Calculations on Sn7S2Se2Te3 (C2/m) (+3% uniaxial strain along [100]) with DFT (r2SCAN) yield a volume of 29.4 Å³ per atom.